Compound & Space group & Method & Result \\
\hline
RhCu$_{2}$Ba$_{2}$F$_{12}$ & P-1 & r2SCAN+U & principal EFG component V$_{zz}$ at the Ba site -2.56 ×10²¹ V/m²; η of the EFG at Ba 0.65; unsigned quadrupole coupling constant (QCC) of Ba 14.6 MHz; highest nuclear quadrupole resonance frequency of barium 7.79 MHz; principal EFG component V$_{zz}$ at the Cu site -18.6 ×10²¹ V/m²; η of the EFG at Cu 0.92 \\
SnAgLa$_{2}$Se$_{5}$ & Cmc2$_{1}$ & r2SCAN+rVV10 & principal EFG component V$_{zz}$ at the Ag site 10.5 ×10²¹ V/m²; η of the EFG at Ag 0.08; principal EFG component V$_{zz}$ at the Sn site -4.91 ×10²¹ V/m²; η of the EFG at Sn 0.03 \\
BaHg2F6 & P-31m & DFT-r2SCAN & principal EFG component V$_{zz}$ at the Ba site -0.27 ×10²¹ V/m²; η of the EFG at Ba 0.00; unsigned quadrupole coupling constant (QCC) of Ba 1.52 MHz; highest nuclear quadrupole resonance frequency of barium 0.762 MHz; principal EFG component V$_{zz}$ at the F site -6.60 ×10²¹ V/m²; η of the EFG at F 0.37 \\
AlY$_{2}$Ge$_{2}$ & P4/mbm & DFT-r2SCAN & principal EFG component V$_{zz}$ at the Y site 3.59 ×10²¹ V/m²; η of the EFG at Y 0.66; principal EFG component V$_{zz}$ at the Al site -1.32 ×10²¹ V/m²; η of the EFG at Al 0.00; unsigned quadrupole coupling constant (QCC) of Al 4.68 MHz; highest nuclear quadrupole resonance frequency of aluminum 1.41 MHz \\
Fe$_{17}$Sc$_{2}$C$_{2}$ & C2/m & DFT-r2SCAN & principal EFG component V$_{zz}$ at the Sc site 2.85 ×10²¹ V/m²; η of the EFG at Sc 0.71; unsigned quadrupole coupling constant (QCC) of Sc 15.2 MHz; highest nuclear quadrupole resonance frequency of scandium 3.08 MHz; principal EFG component V$_{zz}$ at the C site 0.75 ×10²¹ V/m²; η of the EFG at C 0.68 \\
In$_{9}$Zn$_{3}$Sr & C2/m & DFT-r2SCAN & principal EFG component V$_{zz}$ at the Sr site 2.73 ×10²¹ V/m²; η of the EFG at Sr 0.73; unsigned quadrupole coupling constant (QCC) of Sr 20.1 MHz; highest nuclear quadrupole resonance frequency of strontium 3.20 MHz \\
InNiLa$_{4}$ & P2$_{1}$/m & DFT-r2SCAN & principal EFG component V$_{zz}$ at the Ni site 6.19 ×10²¹ V/m²; η of the EFG at Ni 0.50; unsigned quadrupole coupling constant (QCC) of Ni 24.2 MHz; highest nuclear quadrupole resonance frequency of nickel 12.6 MHz; principal EFG component V$_{zz}$ at the In site -2.28 ×10²¹ V/m²; η of the EFG at In 0.58 \\
CaBa$_{2}$O$_{2}$F$_{2}$ & I4/mmm & DFT-r2SCAN & principal EFG component V$_{zz}$ at the Ba site -7.73 ×10²¹ V/m²; η of the EFG at Ba 0.00; unsigned quadrupole coupling constant (QCC) of Ba 44.1 MHz; highest nuclear quadrupole resonance frequency of barium 22.0 MHz; principal EFG component V$_{zz}$ at the Ca site 8.56 ×10²¹ V/m²; η of the EFG at Ca 0.00 \\
Ni2IrSi & Fmmm & DFT-r2SCAN & principal EFG component V$_{zz}$ at the Si site -1.88 ×10²¹ V/m²; η of the EFG at Si 0.75 \\
CoFe$_{3}$ & P2$_{1}$/m & DFT-r2SCAN & principal EFG component V$_{zz}$ at the Co site -1.73 ×10²¹ V/m²; η of the EFG at Co 0.93; unsigned quadrupole coupling constant (QCC) of Co 17.6 MHz; highest nuclear quadrupole resonance frequency of cobalt 3.42 MHz \\
In$_{2}$Hf$_{4}$CP & P-3m1 & DFT-r2SCAN & principal EFG component V$_{zz}$ at the P site 1.55 ×10²¹ V/m²; η of the EFG at P 0.00 \\
NpTlRb$_{2}$Br$_{6}$ & P2$_{1}$/c & r2SCAN+U & principal EFG component V$_{zz}$ at the Rb site -1.77 ×10²¹ V/m²; η of the EFG at Rb 0.79; unsigned quadrupole coupling constant (QCC) of Rb 5.70 MHz; highest nuclear quadrupole resonance frequency of rubidium 3.13 MHz; principal EFG component V$_{zz}$ at the Tl site -2.62 ×10²¹ V/m²; η of the EFG at Tl 0.84 \\